Simulation summary

| Crystal | Symmetry | Method | Result |
|---|---|---|---|
| Sr2Pt6SiP | R-3m | r²SCAN | field gradient Vzz (Sr) -3.13 ×10²¹ V/m²; field gradient's asymmetry (Sr) 0.00; quadrupole coupling size (Sr) 23.1 MHz; highest NQR line (Sr) 3.85 MHz; field gradient Vzz (Si) -4.55 ×10²¹ V/m²; field gradient's asymmetry (Si) 0.00 |
| BaSrAg2Se2F2 | P4mm | r²SCAN | field gradient Vzz (Sr) 3.80 ×10²¹ V/m²; field gradient's asymmetry (Sr) 0.00; quadrupole coupling size (Sr) 28.0 MHz; highest NQR line (Sr) 4.67 MHz; field gradient Vzz (F) -1.03 ×10²¹ V/m²; field gradient's asymmetry (F) 0.60 |